DFT results

We ran r2SCAN on Li(O2)4 (space group #166) and found that its unit cell volume (hexagonal axes, 27 atoms) is 327.5 Å³.
When InSbP2O8 (space group #12) is calculated with SevenNet-0 (machine-learned potential), the unit cell volume (24 atoms) is 361.6 Å³.
When the barium yttrium cobalt oxide BaY2CoO5 (space group #71) is calculated with r2SCAN+U, the unit cell volume (Z = 2) is 249.7 Å³.
When the Ag-Pt-Au-Al compound Ag3PtAu4Al8 (space group #1) is calculated with HSE06, the unit cell volume is 270.2 Å³, the number of formula units Z is 1 and the volume per atom is 16.89 Å³.